First-principles data

compound  symmetry  experiment  functional  result
Rb4Mn3SnCl12  Im-3m  -  r²SCAN+U+rVV10  energy above the convex hull 28 meV atom⁻¹; ρ 3.19 g/cm^3; formation enthalpy with spin-orbit coupling -1.827 eV/atom
Rb2CdBr3Cl  Immm  -  r²SCAN+rVV10  energy above the convex hull 17 meV atom⁻¹; cohesive energy Ec 2.94 eV/atom; ρ 3.88 g/cm^3
alpha-quartz BeF2  P3_121, trigonal  BeF2 (amorphous): density = 1.986 g/cm³ (298 K); BeF2 (phase not stated): cohesive energy = 1502 kJ/mol, or 5.189 eV per atom (atomization energy of the solid)  r²SCAN  energy above the convex hull 0.0 meV atom⁻¹; cohesive energy Ec 5.36 eV/atom; ρ 2.40 g/cm^3
monoclinic Ce8CoS17  C2/m, monoclinic  -  r²SCAN  energy above the convex hull 45 meV atom⁻¹; cohesive energy Ec 5.25 eV/atom; ρ 4.93 g/cm^3